[r2SCAN+rVV10] triclinic C₂₄H₂₈B₂CaN₁₆O₂ (P-1), (1-11) surface, outermost layer H (out of CH₂), subsurface CN (out of C₂H₂N), H, C₂H₂N, CH₂ (out of C₂H₂N), H, C₂N, H, CH (out of CH₂) and HO, from the bulk band edges: surface electron affinity = 2.03 eV
[DFT (r2SCAN)] cubic UMgBa₂O₆ (Fm-3m), (110) surface, outermost layer a half-occupied layer of O, subsurface Ba₂MgUO₂, from the bulk band edges: surface electron affinity = 3.94 eV
[hybrid DFT (HSE06)] orthorhombic RuGd₃O₇ (Cmcm), (001) surface, outermost layer a half-occupied layer of O, subsurface a half-occupied layer of GdRu, a half-occupied layer of O and Gd₂O₃, from the bulk band edges: surface electron affinity = 3.97 eV
[hybrid DFT (HSE06)] orthorhombic Rb₅GeP₃ (Pnma), (100) surface, outermost layer Rb, subsurface Rb, from the bulk band edges (remark: The ionisation energy lies outside the usual range, so it may be wrong): surface electron affinity = 0.34 eV